MgPbSnSe3 (P3m1), (11-20) surface, 6.2 Å film
functional: HSEsol
surface ionization energy: 4.92 eV

Na3Ca3AlP4 (P63mc), (11-20) surface, ending in Na (out of NaCaP) over CaP (out of NaCaP) and NaCaAlP2, from the bulk band edges
functional: r²SCAN
surface ionization energy: 2.64 eV

tetragonal scheelite BVO, (001) surface plane, top layer 2 O, then BiV, from the bulk band edges
functional: r²SCAN
surface ionization energy: 7.43 eV

bismuth oxysulfide (Pnnm, #58), (110) surface plane, top layer Bi, then O, from the bulk band edges
functional: r²SCAN
surface ionization energy: 4.74 eV